Calculated properties

DFT-r2SCAN gives HfMoP in No. 189 an ε_2^inter(3 eV) of 21 and an ε_2^inter(5 eV) of 11.
DFT-r2SCAN gives Ca2Ag3Zn5 in P-4m2 an ε_2^inter(0.5 eV) of 133, an ε_2^inter(0.75 eV) of 73, an ε_2^inter(1 eV) of 39, an ε_2^inter(1.25 eV) of 25, an ε_2^inter(1.5 eV) of 17 and an ε_2^inter(2 eV) of 8.5.